Within r²SCAN+rVV10, MgCdIn$_{2}$Cl$_{6}$ (space group P4mm) is found to have an EFG V$_{zz}$ (Mg) of 0.34 ×10²¹ V/m², an EFG asymmetry (Mg) of 0.00, a Mg quadrupolar coupling constant C$_{Q}$ (absolute value) of 1.65 MHz, a highest nuclear quadrupole resonance frequency of magnesium of 0.494 MHz, an EFG V$_{zz}$ (Cd) of -2.51 ×10²¹ V/m² and an EFG asymmetry (Cd) of 0.00.
Within r²SCAN+U+rVV10, CsMoCl$_{6}$ (space group R3m) is found to have a saturation magnetisation μ_0M_s of 0.046 T.
Within DFT (PBEsol), BaAl2SiSn (space group P3m1) (remark: without LO-TO splitting) is found to have a highest-frequency Γ mode without LO–TO splitting of 314 cm⁻¹.
Within r2SCAN meta-GGA, Zr$_{5}$AgSb$_{3}$ (space group P6$_{3}$/mcm) is found to have an a-axis CTE at 300 K of 8.3 ppm/K, an α$_{b}$ (300 K) of 8.3 ppm/K and an α$_{c}$(300 K) of 12.7 ppm/K.
Within r²SCAN+rVV10, Pt$_{3}$RhSe$_{8}$ (space group R$\bar{3}$m) is found to have an electronic density of states at the Fermi level N(E$_{F}$) of 0.31 per eV per atom.
CsSc$_{3}$HfS$_{6}$ (space group P2$_{1}$/m) was studied in r2SCAN meta-GGA, where its formation energy equals -2.01 eV atom⁻¹.
HfNbCoSi$_{2}$(001) (space group C2/m) (outermost layer Si, subsurface Nb) was studied in r2SCAN meta-GGA, where its workfunction equals 4.38 eV.
Within r2SCAN meta-GGA, Ca$_{3}$Co$_{2}$Cu$_{2}$P$_{4}$ (space group P$\bar{3}$m1) is found to have a magnetic moment per atom of 0.00 μB/atom.
Yb$_{5}$Ir$_{3}$ (space group P4/ncc) was studied in r2SCAN meta-GGA, where its Yb 5d projected DOS at the Fermi level (states/eV per Yb atom) equals 0.27, its Yb 4f projected DOS at the Fermi level (states/eV per Yb atom) equals 3.50 and its Ir 5d projected DOS at the Fermi level (states/eV per Ir atom) equals 0.34.
SrTiIr$_{2}$Al (space group I$\bar{4}$m2) was studied in r2SCAN meta-GGA, where its minimum iridium–aluminum bond distance d$_{min}$ equals 2.55 Å, its minimum titanium–iridium bond distance d$_{min}$ equals 2.55 Å and its minimum strontium–iridium bond distance d$_{min}$ equals 3.24 Å.
Within HSE06 hybrid DFT, RbSrSb (space group P4/nmm) (in the RbSrAs lattice) is found to have a theoretical direct gap E$_{g}$,dir of 2.203 eV.
Antisite silicon on the nitrogen sublattice (SiN) in beta-silicon nitride (2c site (1/3, 2/3, 0.25)) was studied in r²SCAN with HSE06 band edges (remark: further charges may be stable), where its acceptor ionization energy (1-/0) equals 4.28 eV and its E$_{c}$ − ε(1-/0) equals 1.49 eV.
Na2HgSiSe4 (space group I-42m) was studied in r2SCAN meta-GGA, where its volume per atom equals 24.2 A^3/atom.
Within r2SCAN meta-GGA, Zr$_{6}$Pd$_{2}$O (space group P2$_{1}$/c) is found to have an electronic density of states at the Fermi level N(E$_{F}$) of 0.68 per eV per atom.
Ba$_{4}$ZrAs$_{4}$ (space group P4$_{2}$/nmc) was studied in r²SCAN+rVV10, where its energy separation ΔE to the next valence band equals 0.00 eV.
Ti$_{5}$VC$_{6}$ (space group C2/m) was studied in r2SCAN meta-GGA, where its reflectance R at λ = 589 nm equals 48.11 %, its real part of the complex refractive index at 589 nm equals 4.152, its k (589 nm) equals 2.337, its real part of the complex refractive index at 193 nm equals 1.703 and its k (193 nm) equals 2.388.
RuCuBi$_{2}$O$_{6}$ (space group R3) was studied in DFT (PBEsol) (remark: not the ground state), where its formation energy equals -1.00 eV atom⁻¹.
orthorhombic P(010) with an orthorhombic Ti$_{3}$B$_{4}$(001) overlayer was studied in r²SCAN+rVV10 (remark: this method failed a lab check: work of separation), where its separation work equals 2.86 J m-2.
Within r²SCAN+rVV10, CrZrSe$_{4}$ (space group P2/m) is found to have a saturation magnetisation μ_0M_s of 0.20 T and a spin polarisation at the Fermi level of 50 %.
C$_{20}$H$_{12}$F$_{6}$O$_{4}$ (space group P$\bar{1}$) was studied in r²SCAN+rVV10, where its energy separation ΔE to the next valence band equals 0.01 eV.
Within r²SCAN+rVV10, monoclinic La$_{2}$Si$_{2}$O$_{7}$(011) with an orthorhombic Pd$_{3}$B(001) overlayer is found to have a minimum atom–atom distance between film and substrate of 1.39 Å and an interface dipole potential of 2.59 eV.
K$_{2}$Li$_{4}$BiSb (space group Pmm2) was studied in r²SCAN+rVV10, where its energy above the convex hull equals 1 meV atom⁻¹, its cohesive energy E$_{c}$ equals 2.35 eV atom⁻¹, its crystallographic density D$_{x}$ equals 3.27 g cm⁻³ and its spin-orbit-corrected formation energy per atom equals -0.633 eV atom⁻¹.
Within r2SCAN meta-GGA, Sc$_{3}$CoRuNi (space group I4/mmm) (remark: doubtful: a missing or small moment may come from starting with too little spin, or none) is found to have a volume per atom of 15.6 A^3/atom.
Within r²SCAN+rVV10, Na2CeSb2S6 (space group C2/m) is found to have a Ce 5d electron count per atom (filled states) of 2.1, a Ce 4f electron count per atom (filled states) of 1.0, a centroid of the occupied Ce 4f PDOS (E$_{VBM}$ = 0) of -1.23 eV, a Sb 5s electron count per atom (filled states) of 1.9, a centroid of the occupied Sb 5s PDOS (E$_{VBM}$ = 0) of -7.80 eV and a Sb 5p electron count per atom (filled states) of 2.2.